Calculations on Y2TaNbO8 in #1 with DFT-PBE yield a volume of the conventional unit cell (12 atoms) of 146.4 Å³ and a volume per atom of 12.20 Å³. With PET-OMat-S (machine-learned potential), we obtain for defect chalcopyrite CdGa2Se4 in I-4 a volume of the conventional unit cell (Z = 2) of 379.5 Å³. Calculations on Sr2P in Pnnm with DFT-r2SCAN yield a volume of the conventional unit cell (6 atoms) of 234.9 Å³. With DFT-r2SCAN, we obtain for PdCu5AlAs2 in #160 a volume of the conventional unit cell (hexagonal axes) of 415.0 Å³ and a number of atoms in the cell of 27. With DFT-PBEsol, we obtain for WSn2 in #180 a volume of the conventional unit cell (Z = 3) of 175.1 Å³ and a volume per atom of 19.45 Å³. With SevenNet-0 (machine-learned potential), we obtain for VPd5 in #65 a volume of the conventional unit cell of 180.3 Å³, a number of formula units Z of 2 and a volume per atom of 15.02 Å³. With WC, we obtain for ZrTiSi2O8 in I-4m2 a volume of the conventional unit cell (24 atoms) of 248.8 Å³. Calculations on VMnCo3Sn in #156 with DFT-r2SCAN yield a volume of the conventional unit cell (6 atoms) of 77.10 Å³ and a volume per atom of 12.85 Å³. With AM05, we obtain for AgCuCl2 in #160 a volume of the conventional unit cell (hexagonal axes, Z = 3) of 262.0 Å³. With r2SCAN+D3(BJ), we obtain for LaAuSn in #216 a volume of the conventional unit cell (12 atoms) of 332.9 Å³ and a volume per atom of 27.74 Å³. With DFT-r2SCAN, we obtain for reidite (ZrSiO4) in I41/a a volume of the conventional unit cell of 236.7 Å³ and a number of formula units Z of 4. Calculations on Ti5Zn2Al in #139 with DFT-r2SCAN yield a volume of the conventional unit cell of 257.1 Å³ and a number of formula units Z of 2. With PET-MAD-S 1.6 (machine-learned potential), we obtain for Al2AsP in #11 a volume of the conventional unit cell of 359.2 Å³ and a number of formula units Z of 4. Calculations on PtNi4Cu5 in #123 with DFT-PBEsol yield a volume of the conventional unit cell (Z = 1) of 113.9 Å³. Calculations on SrCu4Ag in #216 with DFT-r2SCAN yield a volume of the conventional unit cell of 384.0 Å³, a number of atoms in the cell of 24 and a volume per atom of 16.00 Å³. With DFT-r2SCAN, we obtain for BaY2ZnO5 in #62 a volume of the conventional unit cell (36 atoms) of 497.9 Å³.